Calculations on Co2MgSi (cobalt magnesium silicide) (Fm-3m) with BEEF-vdW yield a unit cell volume of 186.4 Å³ and a number of formula units Z of 4. With r2SCAN+D4, we obtain for Bi4O3(BO3)2 (P21/c) a unit-cell volume of 808.2 Å³, a number of atoms in the cell of 60 and a volume per atom of 13.47 Å³. Calculations on the Ir-Sn compound IrSn2 (Fm-3m) with DFT (PBEsol) yield a conventional cell volume of 255.9 Å³, a number of formula units Z of 4 and a volume per atom of 21.33 Å³. Calculations on Zr15IrSi16 (zirconium iridium silicide) (C2) with DFT (r2SCAN) yield a cell volume of 1115 Å³ and a number of formula units Z of 2. Calculations on SrAl2Ge2 (strontium aluminum germanide) (Fmmm) with DFT (PBEsol) yield a unit cell volume of 428.0 Å³, a number of formula units Z of 4 and a volume per atom of 21.40 Å³. With DFT (LDA), we obtain for Cd2HfO4 (C2/m) a volume of the conventional unit cell (Z = 2) of 180.6 Å³. Calculations on GeSi7 (R3m) with Tersoff (force field) yield a volume of the unit cell (hexagonal axes, 24 atoms) of 488.0 Å³. With DFT (r2SCAN), we obtain for Zr2GaN (zirconium gallium nitride) (C2/m) a unit-cell volume (Z = 2) of 128.5 Å³. Calculations on Pb7SnS8 (Fm-3m) with DFT (r2SCAN) yield a conventional cell volume (64 atoms) of 1690 Å³ and a volume per atom of 26.41 Å³. With DFT (r2SCAN), we obtain for BeCd2SeTe2 (Imm2) a unit-cell volume (12 atoms) of 340.0 Å³. With r2SCAN+U, we obtain for Ca16Cr15SeO48 (P-1) a unit cell volume (80 atoms) of 842.4 Å³. Calculations on Cu2NI (C2) with RPBE yield a unit cell volume (Z = 2) of 174.9 Å³. Calculations on La2Au (P-3m1) with DFT (r2SCAN) yield a unit cell volume of 99.19 Å³ and a number of atoms in the cell of 3. Calculations on ZrTaC2 (zirconium tantalum carbide) (R-3m) with SevenNet-0 (machine-learned potential) yield a unit cell volume (hexagonal axes, 24 atoms) of 291.6 Å³. Calculations on IrPTe (Pbca) with HSE06+D3 yield a volume of the unit cell of 433.2 Å³ and a number of atoms in the cell of 24. Calculations on BaInO (Pmma) with DFT (PBEsol) yield a unit cell volume (18 atoms) of 403.6 Å³.